At the DD-RSH-CAM level, interstitial Ta (Ta_i) in AlTaO4 (aluminum orthotantalate) in I41md, No. 109 shows a charge-state transition level (5+/4+) referenced to the VBM of 3.99 eV, a charge-state transition level (5+/4+) under the CBM of 1.57 eV, a charge-state transition level (2+/+) referenced to the VBM of 4.39 eV, a charge-state transition level (2+/+) under the CBM of 1.17 eV, a charge-state transition level (+/0) referenced to the VBM of 4.74 eV and a charge-state transition level (+/0) under the CBM of 0.82 eV.
At the r2SCAN+rVV10 with HSE06 band edges level, a trigonal CaMg2N2 (0001)/orthorhombic Ba3P4 (100) heterostructure shows a valence band lineup (film measured from the substrate) of -0.44 eV and a conduction band lineup (film measured from the substrate) of 1.80 eV.
At the r2SCAN+rVV10 level, K2Hg2Bi in Immm, No. 71 shows an absorption cross section per unit volume of a small sphere in water from 400 to 700 nm of 18 μm²/μm³ and an absorption cross section per unit volume of a small sphere in water from 700 to 1350 nm of 7.8 μm²/μm³.
According to r2SCAN+rVV10, an orthorhombic Si2N2O (110)/bcc Mo (100) junction (remark: an idealized interface; this method failed its lab check) has a reciprocal of the frozen-ion interface capacitance per unit area of -1.9 m²/F and an additional equivalent oxide thickness (EOT) with clamped ions of -0.7 angstrom.
According to Meep, on r2SCAN, tetradymite-type Hf2PTe2 (gap: HSE06) has a mask's best-focus shift between two pitches of 5.7 nm and a dense L/S contrast of the mask of 97.7 %.
According to DFT (r2SCAN), Na2PbO2 (sodium plumbite) in Pbcn, No. 60 has a theoretical band gap of 2.83 eV.
At the r2SCAN+rVV10 level, C6H10INO2 in P-1, No. 2 shows an electric field gradient V_zz at N of -8.71 ×10²¹ V/m², a N-site field-gradient asymmetry parameter of 0.28, a N quadrupolar coupling constant C_Q (absolute value) of 4.31 MHz, a max. NQR freq. (N) of 3.53 MHz, an electric field gradient V_zz at I of 96.4 ×10²¹ V/m² and an I-site field-gradient asymmetry parameter of 0.01.
According to r2SCAN+rVV10, Rb2CdBr3Cl in Immm, No. 71 has a m_e* of 0.46 m0.